Calculated properties

amorphous Si oxynitride with 26% N by r2SCAN+rVV10 (remark: a learned potential made the glass; the cells have voids) → electronic dielectric constant 2.59, static dielectric constant 4.79
monoclinic Au4SnSiS6 (Cm) by GW (G0W0 from r2SCAN) → calculated smallest direct gap 2.218 eV
cubic MgZrRuIr (F-43m) by r2SCAN → nearest neighbours (Mg–Ir) 2.76 Å, nearest neighbours (Mg–Ru) 2.76 Å, nearest neighbours (Zr–Ru) 2.76 Å
cubic CrRuRhGa (F-43m), recoil-free γ-ray resonance absorption by ruthenium-99 by r2SCAN → isomer shift against Ru metal (Ru) -0.40 mm/s, quadrupole coupling (Ru) -0.03 mm/s, field gradient Vzz (Ru) -0.42 ×10²¹ V/m², field gradient's asymmetry (Ru) 0.08
amorphous As48Sb14Se38 by r2SCAN+rVV10 (remark: a learned potential made the glass) → harmonic heat capacity (100 K) 0.213 J/(g K), harmonic heat capacity (150 K) 0.253 J/(g K), harmonic heat capacity (200 K) 0.271 J/(g K), harmonic heat capacity (250 K) 0.281 J/(g K), harmonic heat capacity (300 K) 0.287 J/(g K), harmonic heat capacity (400 K) 0.293 J/(g K)
rhombohedral Sr3GdRhO6 (R-3c) by r2SCAN and HSE06 → strongest infrared line 473 cm-1, strongest infrared line's intensity 1591 km/mol, total infrared intensity 6595 km/mol, highest polar longitudinal frequency 595 cm-1
cubic ZnFeCr4O8 (F-43m) by r2SCAN (remark: the magnetic order is undecided) → largest atomic moment 3.23 μB, magnetisation 0.16 T
monoclinic NH4NaMnP2O7·3H2O (Cc) by r2SCAN+U shifted to the HSE06 gap → onset of direct absorption at 1 per μm 6.56 eV, calculated onset above band gap 1.29 eV, onset of direct absorption at 10 per μm 7.82 eV, direct absorption at 589 nm 0.00 per μm, efficiency of an ideal solar cell 0.5 μm thick by direct absorption 0.0 %
monoclinic WCuSi (P2/c) by r2SCAN → net magnetic moment 0.00 μB per atom
trigonal Ga2AsSb (P3m1), -1.2% uniaxial strain along [11-20] by r2SCAN (remark: without LO-TO splitting) → highest zone-center phonon frequency 257 cm⁻¹
cubic Cu4SnSb (F-43m) by r2SCAN → plasma frequency 7.15 eV, rms Fermi velocity 10.0 ×10⁵ m/s, resistivity times mean free path 10.5 ×10⁻¹⁶ Ω m²
ZnV2O4 (I41/amd), +1% biaxial strain in the (100) plane by MACE-MPA-0 (machine-learned potential) → energy relative to the unstrained cell 1.636 meV/atom, mean in-plane stress, positive in tension 2.315 GPa